Calculated properties

Pbam Ca2SnO4(010) on Fd-3m CoAl2O4(111); r2SCAN+rVV10 with HSE06 band edges; VBO (Ca₂SnO₄ − CoAl₂O₄): -0.345 eV; CBO (Ca₂SnO₄ − CoAl₂O₄): -0.958 eV
tetragonal CuGaTe₂(110)/trigonal SrMg₂N₂(10-11) junction; r2SCAN+rVV10 with HSE06 band edges; VBO (CuGaTe₂ − SrMg₂N₂): 0.785 eV; CBO (CuGaTe₂ − SrMg₂N₂): -0.961 eV
cubic BP(110)/orthorhombic MgB₄(101) junction; r2SCAN+rVV10 with HSE06 band edges; VBO (BP − MgB₄): -0.88 eV; CBO (BP − MgB₄): 0.40 eV
Pna21 MgSiN2(010) on P-31m CaSb2O6(10-12); r2SCAN+rVV10 with HSE06 band edges; VBO (MgSiN₂ − CaSb₂O₆): 2.65 eV; CBO (MgSiN₂ − CaSb₂O₆): 3.43 eV